Calculated properties

compound & symmetry & system & method & result \\
\hline
PdBaGe₃ & I4mm & (100) slab, film 6.8 angstroms in thickness & r²SCAN & computed band gap 0.00 eV \\
PtCa₂O₄ & Pbam & absolute temperature 300 K & r²SCAN & cubic-to-harmonic force ratio in percent at classical thermal displacements 15; four-phonon percentage of the total scattering rate of heat-carrying phonons 7; percentage of lattice thermal conductivity from wave-like tunnelling 2 \\
beta-SnS & Cmcm & - & HSE06+SOC & intrinsic S at 300 K 272 uV/K; intrinsic S at 600 K 127 uV/K; intrinsic S at 900 K 70 uV/K \\
AmCs₂S₃ & C2/m & - & r2SCAN+rVV10 & magnetic moment per atom 0.00 μB per atom \\
Ga₄W & Im3̄m & - & r²SCAN & interband part of Im ε(ω) at a photon energy of 0.5 eV 14; interband part of Im ε(ω) at a photon energy of 0.75 eV 11; interband part of Im ε(ω) at a photon energy of 1 eV 11; interband part of Im ε(ω) at a photon energy of 1.25 eV 10; interband part of Im ε(ω) at a photon energy of 1.5 eV 10; interband part of Im ε(ω) at a photon energy of 2 eV 11 \\
MgTi3V5O16 & P1 & - & r2SCAN+U & mean Mg Bader volume 4.5 Å^3; mean Ti Bader volume 7.0 Å^3; mean V Bader volume 7.5 Å^3; mean O Bader volume 13.2 Å^3 \\
B1 SrO & - & Ti dopant on a Sr site, 1/16 substitution & mBEEF & net spin magnetisation per cell 2 μB; highest spin magnetic moment among all atomic sites 1.554 μB \\
Si₅C₃ & P3m1 & neutral Si antisite on the C site (site 2 of 3), 32-site supercell, μ_Si at the Si-rich limit & PET-MAD-S 1.6 (machine-learned potential) & defect formation enthalpy ΔH_f 3.01 eV \\